Q: What does HSE give for the Hf_Y–N_O pair in bixbyite Y2O3?
A: The complex binding energy (energy cost of separating the pair) for Fermi energy at mid-gap is 0.71 eV, the complex binding energy (energy cost of separating the pair) for Fermi energy at the conduction band edge is 0.25 eV and the complex binding energy (energy cost of separating the pair) for neutral defects is 3.46 eV.

Q: What does HSE give for the S_O–O_i pair in monoclinic HfO2 (remark: S_O–O_i(+4) has rearranged away from the named sites)?
A: The complex binding energy (energy cost of separating the pair) for S_O⁴⁺ + O_i⁰ → (S_O–O_i)⁴⁺ is 3.62 eV.

Task: estimate the HSE result for the Si_In–V_In pair in bixbyite In2O3 [Ia-3] (remark: the host may rearrange around Si_In–v_In(+1)).
Answer: complex binding energy (energy cost of separating the pair) for Fermi energy at mid-gap 1.25 eV

Task: estimate the HSE result for a vacancy of O next to interstitial H in wurtzite BeO [P63mc].
Answer: complex binding energy (energy cost of separating the pair) for V_O²⁺ + H_i⁺ → (V_O–H_i)³⁺ -1.13 eV, complex binding energy (energy cost of separating the pair) for V_O⁰ + H_i⁻ → (V_O–H_i)⁻ 0.73 eV and complex binding energy (energy cost of separating the pair) for V_O²⁻ + H_i⁻ → (V_O–H_i)³⁻ 0.75 eV